According to r2SCAN, Sc3NiCu2Zn3 (P-62m) has a lightness (L*) of 82, a color coordinate a* of -7, a b* (CIELAB color) of 7 and a C* (CIELAB color) of 10.
At the r2SCAN level, Lu₃Cu₃Ga₈ (No. 71) shows a lightness (L*) of 82, a color coordinate a* of 1, a b* (CIELAB color) of 1 and a C* (CIELAB color) of 1.
At the r2SCAN level, L21 MgNi₂Sb shows a lightness (L*) of 82, a color coordinate a* of -8, a b* (CIELAB color) of 12 and a C* (CIELAB color) of 14.
At the r2SCAN level, ScPd₆Sn (No. 123) shows a lightness (L*) of 81, a color coordinate a* of 1, a b* (CIELAB color) of -3 and a C* (CIELAB color) of 4.
According to r2SCAN, PtCu₅Ga₂ (No. 55) has a lightness (L*) of 82, a color coordinate a* of 0.00, a b* (CIELAB color) of 5 and a C* (CIELAB color) of 5.
According to r2SCAN, Mg6IrPd2 (P-3m1) has a lightness (L*) of 84, a color coordinate a* of -2, a b* (CIELAB color) of 5 and a C* (CIELAB color) of 5.
At the r2SCAN level, ZrTa2B6 (P6/mmm) shows a lightness (L*) of 83, a color coordinate a* of 1, a b* (CIELAB color) of 13 and a C* (CIELAB color) of 13.
At the r2SCAN level, Pd₆AlSb₂ (No. 189) shows a lightness (L*) of 82, a color coordinate a* of -3, a b* (CIELAB color) of 6 and a C* (CIELAB color) of 6.